Ti2InN MAX phase / r2SCAN meta-GGA / superconducting temperature at other mu star (0.10) 2.0 K / superconducting temperature at other mu star (0.16) 0.41 K
Cs4FeO3 (P-1), point defect O_i^{0}, 32-atom cell, from the pure elements / r2SCAN meta-GGA / defect formation energy -3.00 eV